{"compound": "Cr₃AgO₈", "space_group": "C2/m, #12", "method": "DFT (HSE06)", "band gap of the HSE06 run from which G0W0 starts [eV]": 2.41}